Computed values

| Crystal | Symmetry | Theory | Result |
|---|---|---|---|
| Sr3N2Te | Pnma | hybrid DFT (HSE06) | unit cell volume 595.9 Å³; number of formula units Z 4 |
| PaCo2 | P-3m1 | r2SCAN+rVV10 | unit cell volume 49.05 Å³; number of atoms in the cell 3; volume per atom 16.35 Å³ |
| Na7Cu3HgP4 | P1 | DFT (r2SCAN) | unit cell volume (15 atoms) 322.0 Å³; volume per atom 21.47 Å³ |
| α-lithium aluminate | R-3m | rSCAN | unit cell volume (hexagonal axes) 95.16 Å³; number of atoms in the cell 12 |
| Mn2Co4PbSb | P4/mmm | DFT (r2SCAN) | unit cell volume (Z = 1) 109.0 Å³ |
| CoCu2Al4 | C2/m | MACE-MPA-0 (machine-learned potential) | unit cell volume (Z = 2) 188.5 Å³; volume per atom 13.46 Å³ |
| TiVGe | P4/nmm | DFT (PBEsol) | unit cell volume (6 atoms) 87.75 Å³; volume per atom 14.63 Å³ |
| BaPbSe2 | R-3m | DFT (r2SCAN) | unit cell volume (hexagonal axes, Z = 3) 396.3 Å³ |
| stannite Cu2CdSiTe4 | I-42m | r2SCAN+D3(BJ) | unit cell volume 439.9 Å³; number of formula units Z 2; volume per atom 27.49 Å³ |
| Na15Sn4ReO18F2 | P-1 | r2SCAN+rVV10 | unit cell volume 476.0 Å³; number of atoms in the cell 40; volume per atom 11.90 Å³ |
| alpha-beryllium hydride | Ibam | DFT (r2SCAN) | unit cell volume 280.4 Å³; number of formula units Z 12 |
| CaRhSn2 | P21/m | r2SCAN+D3(BJ) | unit cell volume 173.9 Å³; number of formula units Z 2 |